r²SCAN gives intermetallic CoNi<sub>2</sub> (Immm) a cell volume (Z = 2) of 63.24 Å³.
r²SCAN predicts that intermetallic Mg<sub>3</sub>Ni<sub>4</sub>Al (P4/mmm) has a cell volume (8 atoms) of 105.7 Å³ and a volume per atom of 13.21 Å³.
r²SCAN predicts that L10 iron platinum (P4/mmm) has a cell volume of 27.94 Å³, a number of formula units Z of 1 and a volume per atom of 13.97 Å³.
LDA predicts that CaSn<sub>2</sub>Se<sub>3</sub> (calcium tin selenide) (P-3m1) has a cell volume (6 atoms) of 154.2 Å³ and a volume per atom of 25.70 Å³.